DFT results

WCoGe in Pnma was studied in r2SCAN meta-GGA, where its unit-cell volume (Z = 4) equals 158.8 Å³.

Within GGA-PBE, ThSnAs2 in P4/mmm is found to have a conventional cell volume of 109.0 Å³ and a number of formula units Z of 1.

wurtzite CdO in P63mc was studied in GGA-PBE, where its unit cell volume equals 68.76 Å³, its number of atoms in the cell equals 4 and its volume per atom equals 17.19 Å³.

Within HSE06 hybrid DFT, PtSeO4 in Cmcm is found to have a volume of the unit cell of 286.0 Å³, a number of atoms in the cell of 24 and a volume per atom of 11.92 Å³.

Within MACE-MPA-0 (machine-learned potential), PtAu2Ni4 in Cmmm is found to have a unit cell volume of 197.2 Å³ and a number of formula units Z of 2.

Co2Ir in Cm was studied in r2SCAN meta-GGA, where its unit cell volume equals 146.2 Å³, its number of formula units Z equals 4 and its volume per atom equals 12.18 Å³.

IrPt2NiSi4 in Pm was studied in MACE-MPA-0 (machine-learned potential), where its cell volume equals 114.8 Å³ and its number of atoms in the cell equals 8.

Within GGA-PBE, Sr2NiTeO6 in I4/m (remark: not the ground state) is found to have a volume of the conventional unit cell (20 atoms) of 261.1 Å³ and a volume per atom of 13.06 Å³.

TaPt6Ga in P4/mmm was studied in GGA-PBEsol, where its cell volume equals 120.9 Å³ and its number of formula units Z equals 1.

CsKLi2Sn2S4 in Cm was studied in MACE-MPA-0 (machine-learned potential), where its unit-cell volume equals 586.6 Å³, its number of formula units Z equals 2 and its volume per atom equals 29.33 Å³.

Within r2SCAN meta-GGA, α-ThSi2-type lanthanum disilicide is found to have a unit cell volume (12 atoms) of 262.3 Å³.

ScZn2SbO6 in R3 was studied in MACE-MPA-0 (machine-learned potential), where its volume of the unit cell (hexagonal axes) equals 344.9 Å³ and its number of atoms in the cell equals 30.

CH7F5N4Zr in Pnma was studied in r²SCAN+rVV10, where its cell volume V equals 705.6 Å³ and its number of formula units Z equals 4.

Pd3B2 in Pmn2_1 was studied in r2SCAN meta-GGA, where its volume of the conventional unit cell (Z = 16) equals 974.4 Å³.

NaTl-type LiGa was studied in r2SCAN meta-GGA, where its cell volume (Z = 8) equals 239.2 Å³.

Li2InBS4 in Aem2 was studied in r2SCAN meta-GGA, where its unit-cell volume equals 604.2 Å³ and its number of formula units Z equals 4.

Within GGA-PBEsol, LiBiWO6 in Imma is found to have a unit cell volume of 570.9 Å³ and a number of atoms in the cell of 36.

Within r2SCAN meta-GGA, Rb2MnH5 in P4/mmm is found to have a unit-cell volume of 146.4 Å³ and a number of atoms in the cell of 8.

diyttrium carbide in P-3m1 was studied in SOGGA, where its unit cell volume equals 66.94 Å³, its number of formula units Z equals 1 and its volume per atom equals 22.31 Å³.

Within DFT-LDA, HgMn5Se2Te4 in P3m1 is found to have a unit cell volume of 341.2 Å³ and a number of atoms in the cell of 12.

IrAl5 in P4/mmm was studied in PET-MAD-S 1.6 (machine-learned potential), where its volume of the unit cell (Z = 1) equals 92.47 Å³ and its volume per atom equals 15.41 Å³.

Cs2PdSe2 in Immm was studied in PET-OMAD-S (machine-learned potential), where its unit cell volume (10 atoms) equals 311.2 Å³ and its volume per atom equals 31.12 Å³.

Within r2SCAN meta-GGA, La3Ti2N5I2 in I4/mmm is found to have a unit cell volume (Z = 2) of 475.7 Å³.

Within GGA-PBE, Ni2Mn3O8 in C2/m is found to have a unit cell volume of 259.5 Å³ and a number of formula units Z of 2.